Computed values

DFT (r2SCAN) predicts that Ca<sub>5</sub>Pt<sub>3</sub> [#193] has a states at Fermi level with spin-orbit coupling of 0.29 per eV per atom and a cohesive energy with spin-orbit coupling of 4.04 eV/atom.
DFT (r2SCAN) gives Ag<sub>6</sub>Zn<sub>6</sub>Bi [#71] a states at Fermi level with spin-orbit coupling of 0.26 per eV per atom.
DFT (r2SCAN) predicts that TaAlB<sub>4</sub> [#191] has a states at Fermi level with spin-orbit coupling of 0.12 per eV per atom and a cohesive energy with spin-orbit coupling of 6.36 eV/atom.
DFT (r2SCAN) gives Y<sub>2</sub>PdPt<sub>3</sub>In<sub>2</sub> [#156] a states at Fermi level with spin-orbit coupling of 0.58 per eV per atom.
DFT (r2SCAN) predicts that Ba3PtIn [C2/m] has a states at Fermi level with spin-orbit coupling of 0.70 per eV per atom.
DFT (r2SCAN) gives LiZr<sub>3</sub>Ir<sub>4</sub> [#139] a states at Fermi level with spin-orbit coupling of 0.34 per eV per atom and a cohesive energy with spin-orbit coupling of 6.28 eV/atom.
r2SCAN+rVV10 predicts that Ta<sub>3</sub>Pd<sub>3</sub>Te<sub>14</sub> [#11] has a states at Fermi level with spin-orbit coupling of 0.36 per eV per atom.
DFT (r2SCAN) gives Sc<sub>2</sub>SbO<sub>2</sub> [#139] a states at Fermi level with spin-orbit coupling of 0.11 per eV per atom.
DFT (r2SCAN) gives EuCdPb [#186] a states at Fermi level with spin-orbit coupling of 0.20 per eV per atom.
DFT (r2SCAN) predicts that Ca<sub>2</sub>Cu<sub>3</sub>AuSn<sub>4</sub> [#115] has a states at Fermi level with spin-orbit coupling of 0.35 per eV per atom.
DFT (r2SCAN) gives Pd<sub>3</sub>Cu<sub>4</sub>Au [#123] a states at Fermi level with spin-orbit coupling of 0.26 per eV per atom.
DFT (r2SCAN) predicts that InSnF<sub>6</sub> [#225] has a states at Fermi level with spin-orbit coupling of 0.17 per eV per atom.
DFT (r2SCAN) gives ZnPtTaO<sub>6</sub> [#102] a states at Fermi level with spin-orbit coupling of 0.55 per eV per atom and a cohesive energy with spin-orbit coupling of 5.18 eV/atom.
DFT (r2SCAN) gives Ca<sub>3</sub>Pt<sub>2</sub>Zn<sub>9</sub> [#71] a states at Fermi level with spin-orbit coupling of 0.38 per eV per atom and a cohesive energy with spin-orbit coupling of 2.58 eV/atom.
DFT (r2SCAN) gives Sr<sub>2</sub>Pt<sub>6</sub>Ge<sub>3</sub> [#189] a states at Fermi level with spin-orbit coupling of 0.38 per eV per atom.
DFT (r2SCAN) gives GdPaMn4Si4 [P4/mmm] a states at Fermi level with spin-orbit coupling of 0.56 per eV per atom.
DFT (r2SCAN) predicts that Sc3TaNb2C6 [C2/m] has a states at Fermi level with spin-orbit coupling of 0.13 per eV per atom and a cohesive energy with spin-orbit coupling of 7.27 eV/atom.
DFT (r2SCAN) gives Y<sub>5</sub>Ir<sub>19</sub>Si<sub>12</sub> [#189] a states at Fermi level with spin-orbit coupling of 0.26 per eV per atom and a cohesive energy with spin-orbit coupling of 6.50 eV/atom.
DFT (r2SCAN) predicts that Pd<sub>3</sub>PtIn<sub>2</sub> [#65] has a states at Fermi level with spin-orbit coupling of 0.32 per eV per atom.